Calculated properties

Formula, Space group, Method, Result
SrVAs2O8, #12, r2SCAN+U, hydrostatic pressure coefficient of the energy gap -9.3 meV/GPa; theoretical volume deformation potential of the band gap aV 0.53 eV; theoretical volume deformation potential of the minimum direct band gap 0.23 eV; d(log moment)/d(log volume) 0.19; bulk modulus 56.6 GPa
Cr2Cu3CaSb2O12, #201, r2SCAN+U, nearest-neighbour bond length d(Cu–O) 1.96 angstrom; nearest-neighbour bond length d(Sb–O) 1.98 angstrom; nearest-neighbour bond length d(Cr–O) 1.99 angstrom; nearest-neighbour bond length d(Ca–O) 2.62 angstrom